{"compound": "rhombohedral radium titanium oxide Ra₄TiO₆", "space_group": "R3̄c", "method": "r2SCAN", "remark": "with most of the surface rearranged", "flatness of the Wulff construction": 1}
{"compound": "aluminum nitride AlN", "method": "r2SCAN", "flatness of the Wulff construction": 1, "fractional area of the dominant set of symmetry-equivalent faces on the Wulff polyhedron [%]": 38, "weighted surface energy of the Wulff shape [J m⁻²]": 2.76, "formation energy of a 5 nm nanoparticle [eV/atom]": -1.398}
{"compound": "wurtz-stannite Cu₂MgSiS₄", "method": "r2SCAN+rVV10", "flatness of the Wulff construction": 1.48, "fractional area of the dominant set of symmetry-equivalent faces on the Wulff polyhedron [%]": 32, "weighted surface energy of the Wulff shape [J m⁻²]": 0.571, "formation energy of a 5 nm nanoparticle [eV/atom]": -0.753}